According to r2SCAN+rVV10, monoclinic P4 Rb5 [C2/m] has a cell volume (Z = 2) of 563.9 Å³.
According to PBE+U, BaSr2CrO5 [I4/mcm] has a volume of the conventional unit cell of 576.7 Å³, a number of formula units Z of 4 and a volume per atom of 16.02 Å³.
At the DFT-r2SCAN level, tetragonal Al4 Ni1 [I4/mmm] shows a unit cell volume (Z = 2) of 142.7 Å³ and a volume per atom of 14.27 Å³.
According to DFT-r2SCAN, ScTaO4 [P21212] has a conventional cell volume (Z = 2) of 140.0 Å³.